r2SCAN+rVV10 predicts that amorphous 46.7SiO2-19.8Bi2O3-33.5PbO (mol%) (remark: a learned potential made the glass) has a mass density (ρ) of 6.46 g cm⁻³.